Calculated properties

indium gallium aluminum antimonide In4GaAlSb6 (space group P3m1) by PET-OMAD-S (machine-learned potential) -> conventional cell volume 391.5 Å³, number of atoms in the cell 12, volume per atom 32.62 Å³
lanthanum gold aluminum silicide LaAuAlSi2 (space group I4mm) by rVV10 -> unit cell volume (Z = 2) 205.3 Å³
copper beryllium gallium telluride CuBe2GaTe4 (space group I-42m) by HSEsol -> unit cell volume 387.5 Å³, number of atoms in the cell 16
strontium zirconium tin oxide Sr2ZrSnO6 (space group Fm-3m) by rigid-ion Morse (force field) -> cell volume V (Z = 4) 556.5 Å³